DFT results

Formula  Symmetry  Case  Functional  Remark  Result
In7Pt3  Im-3m  temperature: 300 K  DFT-r2SCAN  metallic, and in good metals electrons carry most of the heat; the lattice part leaves out scattering by electrons, so may be too high  electronic thermal conductivity from the Wiedemann–Franz law at room temperature 52 W m-1 K-1; κph 2.3 W m-1 K-1; monoisotopic lattice thermal conductivity 2.3 W m-1 K-1; lattice contribution to the thermal conductivity with 100 nm grains 1.5 W m-1 K-1; phononic thermal diffusivity 1.2 mm²/s; volumetric heat capacity at constant volume 1.88 MJ/(m³ K); anharmonic linewidth/frequency (heat-capacity-weighted, %) 2.9
Y5Ge3  P63/mcm  at 300 K  DFT-r2SCAN  metallic, and in good metals electrons carry most of the heat; the lattice part leaves out scattering by electrons, so may be too high  electronic thermal conductivity from the Wiedemann–Franz law at room temperature 5.9 W m-1 K-1; κph 3.8 W m-1 K-1; monoisotopic lattice thermal conductivity 3.9 W m-1 K-1; lattice contribution to the thermal conductivity with 100 nm grains 2.8 W m-1 K-1; phononic thermal diffusivity 2.4 mm²/s; volumetric heat capacity at constant volume 1.58 MJ/(m³ K); anharmonic linewidth/frequency (heat-capacity-weighted, %) 0.92
GeHf2Sb3  P-4m2  -  DFT-r2SCAN  metallic, and in good metals electrons carry most of the heat  electronic thermal conductivity from the Wiedemann–Franz law at room temperature 18 W m-1 K-1; bulk modulus divided by modulus of rigidity 2.00; longitudinal speed of sound 4.10 km s⁻¹; transverse sound velocity 2.25 km s⁻¹; average elastic wave velocity vm 2.51 km s⁻¹; TD 265 K; κL,min 0.60 W m-1 K-1
Nb5Ta  Cmmm  -  DFT-r2SCAN  metallic, and in good metals electrons carry most of the heat  electronic thermal conductivity from the Wiedemann–Franz law at room temperature 32 W m-1 K-1; bulk modulus divided by modulus of rigidity 5.59; longitudinal speed of sound 4.73 km s⁻¹; transverse sound velocity 1.80 km s⁻¹; average elastic wave velocity vm 2.04 km s⁻¹; TD 232 K; κL,min 0.67 W m-1 K-1